First-principles data

Q: What does r²SCAN give for wulfenite (PbMoO4) in I4_1/a, tetragonal?
A: The cell volume (Z = 4) is 359.0 Å³.

Task: estimate the PBEsol result for N6 Nb3 Ta5 in C2/m, monoclinic.
Answer: cell volume 325.3 Å³, number of formula units Z 2 and volume per atom 11.62 Å³

Q: What does r²SCAN+SOC give for Ba1 P1 Pt1 in P-6m2, hexagonal?
A: The cell volume (3 atoms) is 72.55 Å³ and the volume per atom is 24.18 Å³.

Q: What does vdW-DF3-opt1 give for ordered ScSb0.2As0.8 in Immm, orthorhombic?
A: The cell volume (20 atoms) is 418.2 Å³ and the volume per atom is 20.91 Å³.